Formula, Symmetry, System, Functional, Remark, Result
Al₄SnSe₇, "Pc, no. 7", aluminum antisite on the tin site, DD-RSH-CAM, -, charge-state transition level (+1/0) referenced to the VBM 2.22 eV; donor ionization energy (+1/0) 1.43 eV; acceptor ionization energy (0/−1) 2.42 eV; charge-state transition level (0/−1) under the CBM 1.23 eV
alpha-calcium fluoride, -, complex formed by the fluorine vacancy and the calcium vacancy, DFT (r2SCAN), the host may rearrange around v_Ca–v_F(+2); a lower state of v_Ca–v_F(+2) may be missing; the host may rearrange around v_Ca–v_F(+1), charge-state transition level (+2/+1) referenced to the VBM -0.48 eV
Cs₂Ac₂ZrSe₆, "C2/m, no. 12", actinium antisite on the cesium site, hybrid DFT (HSE06), further charges may be stable, charge-state transition level (+2/+1) referenced to the VBM 2.29 eV; charge-state transition level (+2/+1) under the CBM 0.39 eV
Al4B6O15, R3, "Mg on Al's site, site 3a at 0 0 0", DD-RSH-CAM, further charges may be stable, acceptor ionization energy (0/−1) 2.86 eV; charge-state transition level (0/−1) under the CBM 7.57 eV
Sr3Si2As4, C2/c, "Ge on As's site, site 8f at 0.25 0.2 0.28", r2SCAN+rVV10 with HSE06 band edges, further charges may be stable, acceptor ionization energy (0/−1) 0.76 eV; charge-state transition level (0/−1) under the CBM 0.74 eV
Nb2SiTe4, P21/c, "Br on Te's site, site 4e at 0.12 0.73 0.88", r2SCAN+rVV10 with HSE06 band edges, -, charge-state transition level (+1/0) referenced to the VBM 0.24 eV; donor ionization energy (+1/0) 0.14 eV
SrLuCuS₃, "Cmcm, no. 63", lithium at the strontium position, hybrid DFT (HSE06), -, acceptor ionization energy (0/−1) 0.05 eV; charge-state transition level (0/−1) under the CBM 2.22 eV
wurtzite CdS, P63mc, N on S's site, r2SCAN+rVV10 with HSE06 band edges, -, acceptor ionization energy (0/−1) 0.64 eV; charge-state transition level (0/−1) under the CBM 1.59 eV
SrAgP, "P6₃/mmc, no. 194", carbon at the phosphorus position, r2SCAN with HSE06 band edges, -, acceptor ionization energy (0/−1) 0.01 eV; charge-state transition level (0/−1) under the CBM 0.88 eV
ZnTaO₃F, "P1̄, no. 2", cobalt at the zinc position, r2SCAN with HSE06 band edges, further charges may be stable, charge-state transition level (+3/+2) referenced to the VBM 0.59 eV; charge-state transition level (+3/+2) under the CBM 5.38 eV; charge-state transition level (+2/+1) referenced to the VBM 0.75 eV; charge-state transition level (+2/+1) under the CBM 5.22 eV; charge-state transition level (+1/0) referenced to the VBM 2.24 eV; donor ionization energy (+1/0) 3.74 eV
zinc oxide, -, interstitial copper, hybrid DFT (HSE06), -, charge-state transition level (+2/+1) referenced to the VBM 0.69 eV; charge-state transition level (+2/+1) under the CBM 1.84 eV; donor ionization energy (+1/0) 0.03 eV
Cu₂CdGeSe₂S₂, "C2, no. 5", magnesium at the copper position, hybrid DFT (HSE06), -, charge-state transition level (+1/0) referenced to the VBM 1.19 eV; donor ionization energy (+1/0) 0.01 eV